{"compound": "Ba-Ag-Ga compound BaAg2Ga3", "space_group": "P6/mmm", "method": "PBEsol", "unit-cell volume (6 atoms) [Å³]": 124.6, "volume per atom [Å³]": 20.76}